Calculated properties

According to r2SCAN+D3(BJ)-ATM, AgAl₃Y₄ [I4/mmm] has a cell volume V (16 atoms) of 375.1 Å³ and a volume per atom of 23.44 Å³. At the LDA level, ordered PbS₀.₅Se₀.₅ [C2/c] shows a unit cell volume of 843.1 Å³, a number of atoms in the cell of 32 and a volume per atom of 26.35 Å³. According to r2SCAN+U, V₂O₃ (vanadium sesquioxide) [Ibca] has a cell volume V (80 atoms) of 832.0 Å³. According to r2SCAN, C₃PTa₄ [R3̄m] has a volume of the conventional unit cell (hexagonal axes) of 296.1 Å³ and a number of atoms in the cell of 24.